Computed values

triclinic CuGe2O5 [P-1]
functional: AK13
highest spin magnetic moment among all atomic sites: 0.675 μ_B

tetragonal U2O2Te [I4/mmm]
functional: GGA-PBEsol
highest spin magnetic moment among all atomic sites: 2.038 μ_B

hexagonal cesium vanadium trichloride
functional: HSE
remark: not the ground state
highest spin magnetic moment among all atomic sites: 2.643 μ_B
lab value: ordered moment 1.9 μB (CsNiCl3 type, single crystal, for V, extrapolated to 0 K)

MgCrP2O7 [C2]
functional: vdW-DF
highest spin magnetic moment among all atomic sites: 3.706 μ_B

hexagonal yttrium indium oxide [P6_3cm], ruthenium on the indium site, 1 in 6
functional: r²SCAN+D3(BJ)-ATM
remark: doubtful: differences from other cells or methods may come from unequal k-meshes, smearings or other settings
highest spin magnetic moment among all atomic sites: 1.754 μ_B

Ga2MnWO8 [Cmmm], (100) surface, 9.5 Å film
functional: r²SCAN+rVV10
highest spin magnetic moment among all atomic sites: 3.504 μ_B

tetragonal Rb2MnCl5Br [I4mm]
functional: optB88-vdW
highest spin magnetic moment among all atomic sites: 2.865 μ_B

PbVO3 [P4mm]
functional: HSE
highest spin magnetic moment among all atomic sites: 1.004 μ_B